Simulation summary

## Ce(111) on top of ZrC(001)
r2SCAN+rVV10 results
work of separation: 2.20 J/m²
work of adhesion (at most twice the metal's surface energy): 2.20 J/m²
contact angle: 58 degrees
spacing: 2.37 Å

## rhombohedral KNO₃(112̄0) on top of cubic PbTe(111), lattice match 2
r2SCAN+rVV10 results
work of separation: 0.182 J/m²
shortest distance across: 2.94 Å
interface dipole: -0.380 eV

## cubic Fe₃Si(100) on top of tetragonal TiAl(001)
r2SCAN+rVV10 results
work of separation: 5.46 J/m²
shortest distance across: 2.53 Å
contact potential: -0.45 eV

## hexagonal WC(101̄0) on top of cubic NdTe(100)
r2SCAN+rVV10 results
work of separation: 2.49 J/m²
shortest distance across: 2.55 Å
contact potential: 2.41 eV

## cubic CoGa(110) on top of cubic K₂Se(110)
r2SCAN+rVV10 results
remark: this method failed a lab check: work of separation
work of separation: 0.73 J/m²

## tetragonal Pt₂Si(112) on top of tetragonal Pd₄Se(100)
r2SCAN+rVV10 results
work of separation: 3.48 J/m²
shortest distance across: 2.27 Å

## Cmcm HfSi2(021) on Fm-3m TiN(100)
r2SCAN+rVV10 results
work of separation: 1.41 J/m²
shortest distance across: 1.88 Å
contact potential: 2.08 eV

## Fm-3m NaI(100) on Pmn21 Te2SO7(010)
r2SCAN+rVV10 results
work of separation: 0.199 J/m²
shortest distance across: 2.33 Å
interface dipole: 0.218 eV

## hexagonal V₂AlC(0001) on top of cubic Au(111), lattice match 2
r2SCAN+rVV10 results
work of separation: 4.27 J/m²
shortest distance across: 2.71 Å
contact potential: -0.379 eV

## Pd(111) on In2O3(110) (bixbyite structure)
r2SCAN+rVV10 results
remark: this method failed a lab check: a work of adhesion's change between two substrates
work of separation: 1.77 J/m²
work of adhesion (at most twice the metal's surface energy): 1.77 J/m²
contact angle: 94 degrees

## Pm-3m ScAl3(111) on Fm-3m NaBr(100), fit 2
r2SCAN+rVV10 results
remark: this method failed a lab check: work of separation
work of separation: 0.290 J/m²

## tetragonal SnO₂(100) on top of tetragonal NbBO₄(110)
r2SCAN+rVV10 results
work of separation: 1.77 J/m²
shortest distance across: 1.97 Å
interface dipole: 0.22 eV

## trigonal SrMg₂Bi₂(0001) on top of tetragonal PrOCl(001)
r2SCAN+rVV10 results
work of separation: 0.395 J/m²
shortest distance across: 2.57 Å
interface dipole: 0.418 eV

## cubic ZnS(110) on top of cubic ScNiSb(110)
r2SCAN+rVV10 results
work of separation: 1.12 J/m²
shortest distance across: 2.30 Å
interface dipole: 0.556 eV

## hexagonal Co(101̄0) on top of monoclinic Ni₃Sn₄(001)
r2SCAN+rVV10 results
work of separation: 2.84 J/m²
shortest distance across: 2.31 Å
contact potential: 0.42 eV

## I41/amd Sn(110) on I4/mmm In(001), fit 4
r2SCAN+rVV10 results
work of separation: 1.13 J/m²
shortest distance across: 3.01 Å
contact potential: 0.481 eV

## cubic MgO(100) on top of hexagonal BeO(101̄0)
r2SCAN+rVV10 results
work of separation: 0.851 J/m²
shortest distance across: 1.80 Å
interface dipole: -1.70 eV

## orthorhombic CaBr₂(110) on top of orthorhombic Cu₂CdSiS₄(110)
r2SCAN+rVV10 results
work of separation: 0.24 J/m²
shortest distance across: 2.68 Å
interface dipole: 0.51 eV

## P42/mnm RuO2(100) on Pbam Ru5Si3(010)
r2SCAN+rVV10 results
work of separation: 2.86 J/m²
shortest distance across: 1.69 Å
contact potential: 1.07 eV

## Mo(110) on TiO2-ended BaTiO3(001) (cubic perovskite structure)
r2SCAN+rVV10 results
remark: this method failed a lab check: a work of adhesion's change between two substrates
work of separation: 2.36 J/m²
work of adhesion (at most twice the metal's surface energy): 2.36 J/m²
contact angle: 108 degrees

## trigonal Hf₂N₂S(0001) on top of monoclinic Te₂O₅(101̄), lattice match 2
r2SCAN+rVV10 results
work of separation: 1.40 J/m²
shortest distance across: 2.00 Å
interface dipole: -0.410 eV

## cubic LaRu₂(110) on top of tetragonal CuBS₂(101)
r2SCAN+rVV10 results
remark: this method failed a lab check: work of separation
work of separation: 2.47 J/m²

## rhombohedral PtCoO₂(112̄0) on top of orthorhombic Si₂N₂O(010), lattice match 2
r2SCAN+rVV10 results
remark: this method failed a lab check: work of separation
work of separation: 2.11 J/m²

## cubic Ti₃AlC(100) on top of cubic Co₂MnGe(100)
r2SCAN+rVV10 results
work of separation: 6.05 J/m²
shortest distance across: 1.94 Å
contact potential: 0.141 eV

## orthorhombic Ba₂ZnAs₂(010) on top of cubic AgI(110)
r2SCAN+rVV10 results
work of separation: 0.597 J/m²
shortest distance across: 2.52 Å
interface dipole: -1.32 eV

## CuPd(110) on top of PdCoO₂(011̄2)
r2SCAN+rVV10 results
work of separation: 2.18 J/m²
work of adhesion (at most twice the metal's surface energy): 2.18 J/m²
contact angle: 83 degrees
spacing: 1.82 Å

## Fm-3m SrO(100) on R-3m Bi2Te2Se(0001)
r2SCAN+rVV10 results
work of separation: 0.331 J/m²
shortest distance across: 3.49 Å
interface dipole: -0.532 eV

## Ni(001) on top of corundum-structured Al₂O₃(0001)
r2SCAN+rVV10 results
remark: this method failed a lab check: a work of adhesion's change between two substrates
work of separation: 1.73 J/m²
work of adhesion (at most twice the metal's surface energy): 1.73 J/m²
contact angle: 114 degrees
experimental value: Ni on Al2O3: work of adhesion 0.435 J/m² (polycrystal, solid metal, sintered at 1000 C in H2)

## cubic RaF₂(111) on top of cubic GaAs(111)A, lattice match 2
r2SCAN+rVV10 results
work of separation: 0.498 J/m²
shortest distance across: 1.97 Å
interface dipole: -0.857 eV

## hexagonal LiPd(101̄0) on top of cubic MgAl₂O₄(110)
r2SCAN+rVV10 results
remark: this method failed a lab check: work of separation
work of separation: 1.46 J/m²

## cubic NdN(100) on top of cubic CaSe(100)
r2SCAN+rVV10 results
work of separation: 0.531 J/m²
shortest distance across: 2.76 Å
interface dipole: -0.223 eV

## Fd-3m Y2Ti2O7(110) on F-43m ScNiSb(110)
r2SCAN+rVV10 results
work of separation: 1.14 J/m²
shortest distance across: 1.94 Å